## C$_{4}$Hf$_{8}$N$_{3}$O (R$\bar{3}$m)
DFT (r2SCAN) results
computed energy band gap: 0.00 eV

## CaPt (R$\bar{3}$m)
r2SCAN+rVV10 results
sliding barrier ΔE$_{slide}$: 1.91 meV/Å^2
interlayer sliding barrier (at the harder gap if there are two): 1.91 meV/Å^2

## As$_{7}$P$_{5}$Ru$_{3}$ (P1)
CAM-B3LYP results
G$_{VRH}$: 101.8 GPa
isotropic Young's modulus in the Voigt–Reuss–Hill (VRH) scheme: 241.7 GPa
frequency of the highest optical mode at Γ in the computed cell: 455.1 1/cm
ν (Hill average): 0.187
polycrystalline longitudinal elastic wave velocity v$_{l}$: 6.565 km/s
v$_{t}$ (polycrystal): 4.073 km/s

## AlAsB$_{3}$P$_{3}$ (Amm2), at 1.5 GPa
hybrid DFT (HSE06) results
remark: without LO-TO splitting
highest optical phonon frequency at Γ: 733 1/cm

## NbTe$_{8}$VW$_{2}$ (Imm2)
rVV10 results
magnetic moment per atom: 0.15 μ_B/atom

## rhombohedral RbSmS$_{2}$(0001) with a rhombohedral GST124(0001) overlayer
r2SCAN+rVV10 with HSE06 band edges results
remark: 4f levels left out
VBO (film relative to the substrate): -0.243 eV
CBO (film relative to the substrate): -3.11 eV

## Nb$_{2}$Ru$_{3}$V (P4/mmm)
DFT (r2SCAN) results
Fermi-level DOS projected onto Nb 4d orbitals (per eV per Nb atom): 1.05
Fermi-level DOS projected onto V 3d orbitals (per eV per V atom): 0.83
Fermi-level DOS projected onto Ru 4d orbitals (per eV per Ru atom): 0.78

## Cd$_{3}$Hf$_{4}$Mg$_{5}$O$_{16}$ (C2)
r2SCAN+U, scaled to measurement results
Mn²⁺ luminescence energy from r2SCAN+U: 2.56 eV

## AuPt$_{2}$Zn (I$\bar{4}$m2), -1% biaxial strain in the (001) plane
DFT (PBEsol) results
lowest optical phonon frequency at Γ (imaginary shown as negative): 91.45 1/cm

## C$_{15}$H$_{11}$AgCl$_{3}$N$_{5}$O$_{3}$ (P$\bar{1}$)
r2SCAN+rVV10 results
elastic tensor component C$_{45}$: -5.1 GPa
elastic tensor component C$_{46}$: -3.2 GPa
elastic tensor component C$_{56}$: 1.3 GPa

## Ga$_{4}$Pt$_{3}$Sr (P4/mmm)
DFT (r2SCAN) results
abs(C$_{Q}$) for Ga: 5.68 MHz
highest Ga NQR frequency: 2.88 MHz

## CaCl$_{6}$Rb$_{2}$Sr (P2$_{1}$/c)
r2SCAN+rVV10 results
electron m* (∥ b): 0.42 m_e
electron mass transverse to that direction: 0.43 m_e